First-principles data

Crystal, Symmetry, Theory, Remark, Result
VZr5C2N4, "P-6m2, #187", GGA-PBEsol, -, cell volume (Z = 1) 138.4 Å³
chalcopyrite MgSiN2, -, GGA-PBEsol, -, unit-cell volume 169.8 Å³; number of formula units Z 4
PtRu2Zr3, "P4/mmm, #123", r²SCAN, -, cell volume V 106.7 Å³; number of atoms in the cell 6
Ga4Sc3O10, "R-3m, #166", r²SCAN, -, "volume of the conventional unit cell (hexagonal axes, Z = 3) 588.5 Å³"
Ga4SeTe5, Cm, rev-vdW-DF2, -, cell volume 545.2 Å³; number of formula units Z 2; volume per atom 27.26 Å³
Fe3Ni3Tl2Te6, "P-6, #174", r²SCAN, -, volume of the conventional unit cell (Z = 1) 334.2 Å³
MoTiSSe3, "P3m1, #156", GFN1-xTB (tight binding), doubtful: it relaxed to a cell whose proportions differ from the given one's by over 8%, conventional cell volume 115.4 Å³; number of atoms in the cell 6; volume per atom 19.23 Å³
VTi2Ta2N5, "P-6m2, #187", PET-OMat-S (machine-learned potential), -, volume of the unit cell 100.6 Å³; number of formula units Z 1; volume per atom 10.06 Å³
Cu4Zr3Si4, "Immm, #71", r²SCAN, -, unit cell volume (22 atoms) 326.9 Å³; volume per atom 14.86 Å³
BiMg2Ag3O6, "C2/m, #12", HSE, -, volume of the conventional unit cell 326.6 Å³; number of formula units Z 2
NaTlSe2, P-6m2, MACE-MPA-0 (machine-learned potential), -, cell volume 123.2 Å³; number of formula units Z 1; volume per atom 30.79 Å³
InAg2Zr, "Fm-3m, #225", PET-OMAD-S (machine-learned potential), -, volume of the unit cell 300.2 Å³; number of atoms in the cell 16
Cu2TeS, "Cmc21, #36", optPBE-vdW, -, unit cell volume 345.1 Å³; number of formula units Z 4; volume per atom 21.57 Å³
ordered YTa0.5Nb1.5Ge2, "C222, #21", r²SCAN, -, unit cell volume 389.5 Å³; number of atoms in the cell 20; volume per atom 19.47 Å³
CuMgMn3O8, C2/m, r²SCAN, -, unit-cell volume 278.2 Å³; number of formula units Z 2
InAsS4, "I-4, #82", HSEsol, -, conventional cell volume 305.4 Å³; number of formula units Z 2
Fe2Te4O11, "P21/c, #14", r2SCAN+U, -, volume of the unit cell 984.0 Å³; number of formula units Z 4; volume per atom 14.47 Å³
PdCoY4, "C2/c, #15", r²SCAN, -, unit cell volume (Z = 4) 603.1 Å³
IrAuSn4, P4/mmm, HISS, -, volume of the unit cell (Z = 1) 135.7 Å³
Au4InSn3, P2/c, r²SCAN, -, volume of the unit cell (16 atoms) 367.5 Å³; volume per atom 22.97 Å³
Mn3V3Si2, "R32, #155", r²SCAN, -, conventional cell volume (hexagonal axes) 288.2 Å³; number of formula units Z 3
CuBiSeO, "P4/nmm, #129", vdW-DF, -, unit-cell volume (8 atoms) 152.1 Å³; volume per atom 19.02 Å³
Mn3MgC, "P4mm, #99", r²SCAN, -, unit cell volume 66.95 Å³; number of formula units Z 1; volume per atom 13.39 Å³
ordered Sn0.2Ge0.8S0.4Te0.6, "Cm, #8", optB86b-vdW, -, cell volume 510.2 Å³; number of atoms in the cell 20; volume per atom 25.51 Å³
Nb5HfB4, "P4/m, #83", mBEEF, -, volume of the unit cell (10 atoms) 126.7 Å³
ordered Cd0.375Hg0.125Zn0.5Te, "R3m, #160", Stillinger-Weber (force field), -, "volume of the conventional unit cell (hexagonal axes, 48 atoms) 1487 Å³; volume per atom 30.99 Å³"
Ag2AlBSe4, I-4, r2SCAN+rVV10, -, conventional cell volume (Z = 2) 344.6 Å³
Ni3FeLi2O8, "R-3m, #166", GGA-PBEsol, doubtful, "unit cell volume (hexagonal axes, 42 atoms) 381.9 Å³"
KFeSe2, C2/c, SevenNet-l3i5 (machine-learned potential), -, unit cell volume 443.8 Å³; number of atoms in the cell 16; volume per atom 27.73 Å³
Mo4Cr, "R-3m, #166", HSE, -, "cell volume V (hexagonal axes, 15 atoms) 219.6 Å³; volume per atom 14.64 Å³"
SnPdNi2, "P4/mmm, #123", PET-OMat-S (machine-learned potential), -, unit cell volume (Z = 1) 56.66 Å³
ordered MoSe1.25S0.75, "Cm, #8", r2SCAN+D3(BJ), -, cell volume (24 atoms) 469.1 Å³